Computed values

[r²SCAN] AlGeO3 in P-31m, at 300 K: cutoff frequency for 50% of the phonon heat transport in 100 nm grains = 128 cm⁻¹, cutoff frequency for 90% of the phonon heat transport in 100 nm grains = 326 cm⁻¹
[r²SCAN+rVV10] InSnAsSe in P3m1: EFG Vzz (In) = -9.72 ×10²¹ V/m², asymmetry parameter η of the In EFG tensor = 0.00, In quadrupolar coupling constant CQ (absolute value) = 181 MHz, highest In NQR frequency = 30.2 MHz, EFG Vzz (Sn) = -4.04 ×10²¹ V/m², asymmetry parameter η of the Sn EFG tensor = 0.00